compound; symmetry; theory; result
monoclinic In4Ga3Sn; Pc; r2SCAN meta-GGA; "indium 5s density of states at the Fermi energy per eV per indium atom 0.11; indium 5p density of states at the Fermi energy per eV per indium atom 0.30; gallium 4s density of states at the Fermi energy per eV per gallium atom 0.085; gallium 4p density of states at the Fermi energy per eV per gallium atom 0.30; tin 5s density of states at the Fermi energy per eV per tin atom 0.096; tin 5p density of states at the Fermi energy per eV per tin atom 0.36"
tetragonal TaMnRuAl; P4mm; r2SCAN meta-GGA; "tantalum 5d density of states at the Fermi energy per eV per tantalum atom 0.44; manganese 3d density of states at the Fermi energy per eV per manganese atom 0.77; ruthenium 4d density of states at the Fermi energy per eV per ruthenium atom 0.30; aluminum 3p density of states at the Fermi energy per eV per aluminum atom 0.076"
tetragonal TiNiIrGa; I-4m2; r2SCAN meta-GGA; "titanium 3d density of states at the Fermi energy per eV per titanium atom 0.28; nickel 3d density of states at the Fermi energy per eV per nickel atom 0.25; iridium 5d density of states at the Fermi energy per eV per iridium atom 0.10; gallium 4s density of states at the Fermi energy per eV per gallium atom 0.003; gallium 4p density of states at the Fermi energy per eV per gallium atom 0.087"
Sr4GeSi3; Pmm2; r2SCAN meta-GGA; "strontium 4d density of states at the Fermi energy per eV per strontium atom 0.33; germanium 4s density of states at the Fermi energy per eV per germanium atom 0.025; germanium 4p density of states at the Fermi energy per eV per germanium atom 0.15; silicon 3p density of states at the Fermi energy per eV per silicon atom 0.13"
hexagonal V5CAs3; P6_3/mcm; r2SCAN meta-GGA; "vanadium 3d density of states at the Fermi energy per eV per vanadium atom 0.98; carbon 2p density of states at the Fermi energy per eV per carbon atom 0.046; arsenic 4s density of states at the Fermi energy per eV per arsenic atom 0.005; arsenic 4p density of states at the Fermi energy per eV per arsenic atom 0.051"
tetragonal CoRh5Ir2; I4/mmm; r2SCAN meta-GGA; "cobalt 3d density of states at the Fermi energy per eV per cobalt atom 1.11; rhodium 4d density of states at the Fermi energy per eV per rhodium atom 0.91; iridium 5d density of states at the Fermi energy per eV per iridium atom 0.97"
orthorhombic Nb12MoAl3; Pmmm; r2SCAN meta-GGA; "niobium 4d density of states at the Fermi energy per eV per niobium atom 1.03; molybdenum 4d density of states at the Fermi energy per eV per molybdenum atom 0.47; aluminum 3p density of states at the Fermi energy per eV per aluminum atom 0.28"
tetragonal HfPtAu; P4/nmm; r2SCAN meta-GGA; "hafnium 5d density of states at the Fermi energy per eV per hafnium atom 0.41; platinum 5d density of states at the Fermi energy per eV per platinum atom 0.11; gold 5d density of states at the Fermi energy per eV per gold atom 0.030"